First-principles data

- Ni2Y4Si3Ge (space group Cm, no. 8): PET-OMat-S (machine-learned potential) volume of the conventional unit cell 385.1 Å³, number of atoms in the cell 20, volume per atom 19.25 Å³
- NbCaBa2S6 (space group C2/m, no. 12): PET-OMat-S (machine-learned potential) volume of the conventional unit cell 525.8 Å³, number of formula units Z 2
- LiNbO3-type ZnSnO3 (space group R3c): PET-OMat-S (machine-learned potential) volume of the conventional unit cell (hexagonal axes, Z = 6) 352.5 Å³, volume per atom 11.75 Å³
- Ba2Ag2Te2Se (space group C2/m): MACE-MPA-0+D3(BJ) (machine-learned potential) volume of the conventional unit cell (14 atoms) 463.2 Å³, volume per atom 33.09 Å³